Calculations on V2MoRh (No. 225) with HSE06 (remark: without LO-TO splitting) yield a highest Γ-point phonon frequency of 241 1/cm.

With PBEsol, we obtain for MgNiC2 (No. 129) (remark: without LO-TO splitting) a highest Γ-point phonon frequency of 1520 1/cm.

With r2SCAN+U, we obtain for SrLa2Cr2O7 (No. 139) (remark: without LO-TO splitting) a highest Γ-point phonon frequency of 716 1/cm.

Calculations on SrCaMgIn7 (No. 115) with PET-OMat-S (machine-learned potential) (remark: without LO-TO splitting) yield a highest Γ-point phonon frequency of 194 1/cm.

With PET-MAD-S 1.6+D3(BJ) (machine-learned potential), we obtain for trifluorophosphine sulfide (PSF3) (No. 31) (at 1.5 GPa) (remark: without LO-TO splitting) a highest Γ-point phonon frequency of 949 1/cm.

Calculations on Hf2Si2SeS (No. 99) with PET-OMAD-S (machine-learned potential) (remark: without LO-TO splitting) yield a highest Γ-point phonon frequency of 355 1/cm.

Calculations on Cd2Be2S3Se (No. 38) (at 7.5 GPa) with PBEsol (remark: without LO-TO splitting) yield a highest Γ-point phonon frequency of 595 1/cm.

Calculations on CaAgBi2 (No. 129) with PBEsol (remark: without LO-TO splitting) yield a highest Γ-point phonon frequency of 166 1/cm.

With PBEsol, we obtain for TiNb3B4 (No. 25) (remark: without LO-TO splitting) a highest Γ-point phonon frequency of 673 1/cm.

Calculations on CuMo5 (No. 65) with PET-OMat-S (machine-learned potential) (remark: without LO-TO splitting) yield a highest Γ-point phonon frequency of 235 1/cm.

With r2SCAN, we obtain for ω-titanium (remark: without LO-TO splitting) a highest Γ-point phonon frequency of 235 1/cm.

With PBEsol, we obtain for SrSc2Se4 (No. 227) (on the lattice of SrLu2Se4) (remark: without LO-TO splitting) a highest Γ-point phonon frequency of 244 1/cm.